Computed values

- SrCa3Ni4C4 (I-42m, no. 121): r2SCAN unit cell volume (24 atoms) 390.1 Å³, volume per atom 16.25 Å³
- Cd2In2AlGaO8 (C2/m, no. 12): SevenNet-0 (machine-learned potential) conventional cell volume 360.9 Å³, number of formula units Z 2, volume per atom 12.89 Å³
- ScIr2Sn2 (P-3m1, no. 164): r2SCAN volume of the unit cell (5 atoms) 97.15 Å³
- TiPdGe (F-43m, no. 216): PBEsol unit-cell volume (12 atoms) 203.7 Å³, volume per atom 16.98 Å³